Simulation summary

Within r²SCAN+rVV10 shifted to the HSE06 gap, RbCaCl3 in I4/mcm is found to have an index of refraction at 589 nm for light polarized perpendicular to the c-axis of 1.65 and a n (E ∥ c, λ = 589 nm) of 1.66.

Ca₂Ge₄Ir₃Rh in P4̄m2 was studied in r2SCAN, where its elastic stiffness constant C11 equals 183 GPa, its elastic stiffness constant C12 equals 120 GPa, its elastic stiffness constant C13 equals 124 GPa, its elastic stiffness constant C33 equals 193 GPa, its elastic stiffness constant C44 equals 42.0 GPa and its elastic stiffness constant C66 equals 54.7 GPa.

Within HSE06, the (110) surface of Rb2In3 in I4/mmm (ending in In over RbIn, from the bulk band edges) is found to have a surface electron affinity (EA) of 2.83 eV.

AgGaMgSSe₂ in P1 was studied in evGW@r²SCAN, where its calculated Eg^dir equals 2.157 eV.

Se on the Sn site (Se_Sn) in alpha-SeSn in Pnma (growth conditions most conducive to defect formation) was studied in r²SCAN+rVV10 with HSE06 band edges (remark: further charges may be stable), where its E_form at the VBM (q = +2) equals 2.00 eV, its E_form at the VBM (q = 0) equals 1.74 eV, its E_form at the VBM (q = -1) equals 2.52 eV and its E_form at the VBM (q = -2) equals 3.07 eV.

AgAl₂Pd₈ in Immm was studied in r2SCAN, where its ΔHf equals -0.45 eV/atom.

Within r²SCAN+rVV10, Na2MnO3 in C2/m is found to have a magnetic moment of 0.00 μB/atom.

Within r²SCAN+rVV10, C₁₈H₁₆N₂O₂ in P1̄ is found to have a ΔHf of -0.10 eV/atom.